[HSE06 hybrid DFT] monoclinic Hf₂O(AsO₄)₂ in C2/m, No. 12: computed E_gap = 6.30 eV
[HSE06 hybrid DFT] Sr4Al2Sb2Te3 in P63/mmc: computed E_gap = 1.06 eV
[HSE06 hybrid DFT] triclinic Be₂B₆O₁₁ in P1, No. 1: computed E_gap = 8.75 eV
[r2SCAN meta-GGA] tetragonal RhPd₂In₃ in P4/mmm, No. 123: computed E_gap = 0.00 eV